| crystal | space group | method | result |
|---|---|---|---|
| Sb1 Sc4 Se1 Te2 | P2/m | DFT (r2SCAN) | Bader partial charge averaged over Sc sites 1.55 e; Bader partial charge averaged over Sb sites -1.76 e; Bader partial charge averaged over Te sites -1.39 e; Bader partial charge averaged over Se sites -1.67 e |
| As2 Cl12 Cs4 Mn1 | R-3m | r2SCAN+U+rVV10 | Bader partial charge averaged over Cs sites 0.88 e; Bader partial charge averaged over Mn sites 1.46 e; Bader partial charge averaged over As sites 1.38 e; Bader partial charge averaged over Cl sites -0.64 e |
| CuNi5S8 | F-43m | DFT (r2SCAN) | Bader partial charge averaged over Cu sites 0.60 e; Bader partial charge averaged over Ni sites 0.73 e; Bader partial charge averaged over S sites -0.53 e |
| Br6 In1 Na1 Sn2 | P1 | r2SCAN+rVV10 | Bader partial charge averaged over Na sites 0.88 e; Bader partial charge averaged over In sites 0.75 e; Bader partial charge averaged over Sn sites 1.15 e; Bader partial charge averaged over Br sites -0.66 e |
| Fe2CoPt2 | C2/m | DFT (r2SCAN) | Bader partial charge averaged over Fe sites 0.69 e; Bader partial charge averaged over Co sites 0.30 e; Bader partial charge averaged over Pt sites -0.84 e |
| Ba3 Cl2 O4 Te1 | Amm2 | DFT (r2SCAN) | Bader partial charge averaged over Ba sites 1.58 e; Bader partial charge averaged over Te sites 2.24 e; Bader partial charge averaged over Cl sites -0.84 e; Bader partial charge averaged over O sites -1.33 e |
| Mg2 Rh2 Zr1 | Cmmm | DFT (r2SCAN) | Bader partial charge averaged over Mg sites 1.24 e; Bader partial charge averaged over Zr sites 1.64 e; Bader partial charge averaged over Rh sites -2.06 e |
| CaIn2Si2O8 | P21/c | DFT (r2SCAN) | Bader partial charge averaged over Ca sites 1.67 e; Bader partial charge averaged over In sites 1.99 e; Bader partial charge averaged over Si sites 3.31 e; Bader partial charge averaged over O sites -1.53 e |
| Sc2Rh4GaAl | P4/mmm | DFT (r2SCAN) | Bader partial charge averaged over Sc sites 1.57 e; Bader partial charge averaged over Rh sites -1.28 e; Bader partial charge averaged over Ga sites 0.32 e; Bader partial charge averaged over Al sites 1.66 e |
| Au2 Ga2 Pt1 Sn2 | C2/m | DFT (r2SCAN) | Bader partial charge averaged over Pt sites -1.07 e; Bader partial charge averaged over Au sites -0.72 e; Bader partial charge averaged over Ga sites 0.48 e; Bader partial charge averaged over Sn sites 0.78 e |
| Bi1 Ga1 Pd4 | Pmna | DFT (r2SCAN) | Bader partial charge averaged over Pd sites -0.29 e; Bader partial charge averaged over Ga sites 0.68 e; Bader partial charge averaged over Bi sites 0.49 e |
| Al2 Y1 Zn1 | Cmcm | DFT (r2SCAN) | Bader partial charge averaged over Y sites 1.54 e; Bader partial charge averaged over Al sites 0.17 e |
| Ca1 O10 P2 Zn2 | C2/c | DFT (r2SCAN) | Bader partial charge averaged over Ca sites 1.68 e; Bader partial charge averaged over Zn sites 1.40 e; Bader partial charge averaged over P sites 3.88 e; Bader partial charge averaged over O sites -1.22 e |
| Ni1 Sc1 Sn2 | Cmcm | DFT (r2SCAN) | Bader partial charge averaged over Sc sites 1.47 e; Bader partial charge averaged over Ni sites -0.69 e; Bader partial charge averaged over Sn sites -0.39 e |
| Cu2 O4 Zn1 | P-1 | DFT (r2SCAN) | Bader partial charge averaged over Cu sites 1.31 e; Bader partial charge averaged over Zn sites 1.40 e; Bader partial charge averaged over O sites -1.01 e |
| Al1 B2 Fe1 O6 | R-3 | r2SCAN+U | Bader partial charge averaged over Fe sites 2.02 e; Bader partial charge averaged over Al sites 2.61 e; Bader partial charge averaged over B sites 2.43 e; Bader partial charge averaged over O sites -1.58 e |
| Ca2 Zn7 | R-3m | DFT (r2SCAN) | Bader partial charge averaged over Ca sites 1.34 e; Bader partial charge averaged over Zn sites -0.38 e |
| I5 Na4 Rb1 | C2/m | r2SCAN+rVV10 | Bader partial charge averaged over Rb sites 0.80 e; Bader partial charge averaged over Na sites 0.87 e; Bader partial charge averaged over I sites -0.86 e |
| Ag2 In1 Se4 Sr1 | I-42m | r2SCAN+rVV10 | Bader partial charge averaged over Ag sites 0.36 e; Bader partial charge averaged over Sr sites 1.55 e; Bader partial charge averaged over In sites 1.11 e; Bader partial charge averaged over Se sites -0.84 e |
| Ir1 Ru5 Sc6 | Immm | DFT (r2SCAN) | Bader partial charge averaged over Sc sites 1.50 e; Bader partial charge averaged over Ru sites -1.43 e; Bader partial charge averaged over Ir sites -1.87 e |
| Cd3 Te4 Zn1 | I-42m | r2SCAN+rVV10 | Bader partial charge averaged over Cd sites 0.60 e; Bader partial charge averaged over Zn sites 0.61 e; Bader partial charge averaged over Te sites -0.60 e |
| Br4 I1 Na1 | C2/c | r2SCAN+rVV10 | Bader partial charge averaged over Na sites 0.87 e; Bader partial charge averaged over I sites 0.82 e; Bader partial charge averaged over Br sites -0.42 e |
| As1 Ba1 F5 | Pbcm | DFT (r2SCAN) | Bader partial charge averaged over Ba sites 1.77 e; Bader partial charge averaged over As sites 2.05 e; Bader partial charge averaged over F sites -0.76 e |
| Au1 Pd1 Sc1 Zn1 | F-43m | DFT (r2SCAN) | Bader partial charge averaged over Sc sites 1.67 e; Bader partial charge averaged over Pd sites -0.83 e; Bader partial charge averaged over Au sites -1.15 e; Bader partial charge averaged over Zn sites 0.31 e |
| Zr6RuPd | I4/mmm | DFT (r2SCAN) | Bader partial charge averaged over Zr sites 0.60 e; Bader partial charge averaged over Ru sites -1.81 e; Bader partial charge averaged over Pd sites -1.51 e |
| F2 Fe1 O8 P2 V1 | P-1 | r2SCAN+U | Bader partial charge averaged over Fe sites 2.11 e; Bader partial charge averaged over V sites 2.53 e; Bader partial charge averaged over P sites 3.90 e; Bader partial charge averaged over O sites -1.39 e; Bader partial charge averaged over F sites -0.66 e |
| Cs1 Eu1 O3 Zn1 | Cmcm | DFT (r2SCAN) | Bader partial charge averaged over Cs sites 0.84 e; Bader partial charge averaged over Eu sites 2.00 e; Bader partial charge averaged over Zn sites 1.16 e; Bader partial charge averaged over O sites -1.33 e |
| Mg4 Sn4 Sr3 | Immm | DFT (r2SCAN) | Bader partial charge averaged over Sr sites 1.34 e; Bader partial charge averaged over Mg sites 1.42 e; Bader partial charge averaged over Sn sites -2.42 e |
| Ag3 Ba1 Cd2 | P6/mmm | DFT (r2SCAN) | Bader partial charge averaged over Ba sites 1.24 e; Bader partial charge averaged over Ag sites -0.38 e; Bader partial charge averaged over Cd sites -0.05 e |
| Pt2 Zr13 | P-1 | DFT (r2SCAN) | Bader partial charge averaged over Zr sites 0.37 e; Bader partial charge averaged over Pt sites -2.40 e |
| Gd2 Ir2 La1 Mg3 Pt1 | Amm2 | DFT (r2SCAN) | Bader partial charge averaged over La sites 1.31 e; Bader partial charge averaged over Gd sites 1.45 e; Bader partial charge averaged over Mg sites 1.44 e; Bader partial charge averaged over Ir sites -2.62 e; Bader partial charge averaged over Pt sites -3.29 e |
| N1 Tb3 Te3 | P21/c | r2SCAN+rVV10 | Bader partial charge averaged over Tb sites 1.82 e; Bader partial charge averaged over N sites -1.78 e; Bader partial charge averaged over Te sites -1.23 e |